First-principles data

KNa5NiO4 (space group Cc) by PBE+U → unit-cell volume 639.3 Å³, number of atoms in the cell 44
NH4KI2 (space group I41/amd) by r2SCAN meta-GGA → cell volume 742.4 Å³, number of formula units Z 4
TaNbIr4 (space group P1) by DFT (PBEsol) → volume of the conventional unit cell (6 atoms) 90.70 Å³
tetragonal MoO6W (space group P4mm, No. 99) by r2SCAN meta-GGA → unit cell volume 112.2 Å³, number of atoms in the cell 8
monoclinic F2InO6Se2Tl (space group Pm, No. 6) by DFT-LDA → volume of the conventional unit cell 180.8 Å³, number of formula units Z 1
wurtzite indium(III) phosphide (space group P63mc, No. 186) by DFT (PBE) → unit cell volume (Z = 2) 105.5 Å³, volume per atom 26.38 Å³
rhombohedral AlGaIn2O6 (space group R3, No. 146) by DFT (PBEsol) → cell volume (hexagonal axes, 30 atoms) 326.0 Å³
tetragonal Al2Co3Cu (space group P4mm, No. 99) by OFR2 → unit cell volume 68.07 Å³, number of formula units Z 1
trigonal GeNi12Sn2Zn9 (space group P-3m1, No. 164) by r2SCAN meta-GGA → cell volume V (24 atoms) 294.2 Å³
orthorhombic NiO6SnZr (space group P212121, No. 19) by r2SCAN+U+rVV10 → volume of the conventional unit cell (Z = 4) 395.3 Å³
orthorhombic GeSi3W2 (space group Amm2, No. 38) by PET-OMAD-S (machine-learned potential) → cell volume V 165.1 Å³, number of formula units Z 2
monoclinic SeTi2 (space group C2/m, No. 12) by SevenNet-0 (machine-learned potential) → cell volume V 433.6 Å³, number of atoms in the cell 24
monoclinic GaLa6Ru2 (space group C2/m, No. 12) by r2SCAN meta-GGA → conventional cell volume (18 atoms) 507.4 Å³, volume per atom 28.19 Å³
monoclinic Al3Sc2Si2 (space group C2/m, No. 12) by HSE06 hybrid DFT → unit cell volume 237.2 Å³, number of atoms in the cell 14
rhombohedral DyInS2 (space group R-3m, No. 166) by r2SCAN+rVV10 → cell volume V (hexagonal axes, Z = 3) 301.8 Å³
L10 RhV by DFT (PBE) → unit cell volume 27.34 Å³, number of atoms in the cell 2
monoclinic Cd2O5U (space group C2/c, No. 15) by r2SCAN meta-GGA → volume of the unit cell (32 atoms) 468.5 Å³
chalcopyrite copper gallium telluride (space group I-42d, No. 122) by revPBE+D3(BJ) → unit cell volume (Z = 4) 431.2 Å³
trigonal CaO2Tl2 (space group P-3m1, No. 164) by r2SCAN meta-GGA → conventional cell volume 97.85 Å³, number of atoms in the cell 5, volume per atom 19.57 Å³
tetragonal NbTaZn (space group P4/nmm, No. 129) by PET-MAD-S 1.6 (machine-learned potential) → unit-cell volume 102.1 Å³, number of formula units Z 2, volume per atom 17.02 Å³
rhombohedral sodium disulfide (NaS) (space group R3m, No. 160) by DFT (PBEsol) → unit cell volume (hexagonal axes) 268.2 Å³, number of atoms in the cell 12, volume per atom 22.35 Å³
cubic GaNW3 (space group Pm-3m, No. 221) by PET-OMat-S (machine-learned potential) → unit cell volume 70.05 Å³, number of atoms in the cell 5
WMn2B4 (space group Immm) by MACE-MPA-0 (machine-learned potential) → cell volume V (Z = 2) 116.6 Å³, volume per atom 8.331 Å³
YSc2Ga2N5 (space group R3m) by DFT (PBE) → unit cell volume (hexagonal axes, 30 atoms) 342.5 Å³
CoGa3 (space group Cmcm) by r2SCAN meta-GGA → cell volume 227.7 Å³, number of atoms in the cell 16
monoclinic AsB4N2P (space group Cm, No. 8) by DFT (PBEsol) → unit cell volume (Z = 2) 161.8 Å³
InGa3Al2N6 (space group Cm) by DFT (PBEsol) → volume of the conventional unit cell 280.1 Å³, number of formula units Z 2
LaAu3Br6 (space group R-3) by DFT (PBE) → unit cell volume (hexagonal axes, 30 atoms) 1127 Å³
rhombohedral Hg2SSe (space group R3m, No. 160) by PET-OMAD-S (machine-learned potential) → unit cell volume (hexagonal axes) 324.4 Å³, number of formula units Z 3
trigonal CaGa2Li2Sc (space group P-3m1, No. 164) by MACE-MPA-0 (machine-learned potential) → volume of the unit cell (Z = 1) 126.1 Å³
half-Heusler IrMnSn by MS2 → unit cell volume (12 atoms) 229.0 Å³
Pd4Ag3 (space group Immm) by revTPSS → cell volume V (14 atoms) 215.0 Å³